WTe2/PtS2 vdW heterojunction / r²SCAN+rVV10 with HSE06 band edges (remark: this method failed a lab check: barrier for holes) / hole barrier from the bottom layer into the top layer -2.02 eV
SnO/GaSe vdW heterojunction / r²SCAN+rVV10 with HSE06 band edges (remark: this method failed a lab check: barrier for holes) / hole barrier from the bottom layer into the top layer -0.236 eV
MoSeTe/ZrSeS vdW heterojunction / r²SCAN+rVV10 with HSE06 band edges (remark: unreliable, as it has next to no gap; this method failed a lab check: barrier for holes) / hole barrier from the bottom layer into the top layer -1.103 eV
PtTeS/PdS2 vdW heterojunction / r²SCAN+rVV10 with HSE06 band edges (remark: this method failed a lab check: barrier for holes) / hole barrier from the bottom layer into the top layer 0.0760 eV
Cu2WS4/In2Se3-tet vdW heterojunction / r²SCAN+rVV10 with HSE06 band edges (remark: this method failed a lab check: barrier for holes) / hole barrier from the bottom layer into the top layer 0.837 eV
ZrS2/PtTeSe vdW heterojunction / r²SCAN+rVV10 with HSE06 band edges (remark: this method failed a lab check: barrier for holes) / hole barrier from the bottom layer into the top layer 1.27 eV
Mo0.5W0.5S2 on WSe2 / r²SCAN+rVV10 with HSE06 band edges (remark: this method failed a lab check: barrier for holes) / hole barrier from the bottom layer into the top layer 0.811 eV
PtTe2/MoTe2 vdW heterojunction / r²SCAN+rVV10 with HSE06 band edges (remark: this method failed a lab check: barrier for holes) / hole barrier from the bottom layer into the top layer -0.611 eV
WSTe on MoTe2 / r²SCAN+rVV10 with HSE06 band edges (remark: this method failed a lab check: barrier for holes) / hole barrier from the bottom layer into the top layer -0.412 eV
Mo0.5W0.5Te2/PtTe2 vdW heterojunction / r²SCAN+rVV10 with HSE06 band edges (remark: this method failed a lab check: barrier for holes) / hole barrier from the bottom layer into the top layer 0.433 eV
WSeS/In2Se3-oct vdW heterojunction / r²SCAN+rVV10 with HSE06 band edges (remark: this method failed a lab check: barrier for holes) / hole barrier from the bottom layer into the top layer -0.867 eV
WSSe/Mo0.25W0.75S2 vdW heterojunction / r²SCAN+rVV10 with HSE06 band edges (remark: this method failed a lab check: barrier for holes) / hole barrier from the bottom layer into the top layer -0.702 eV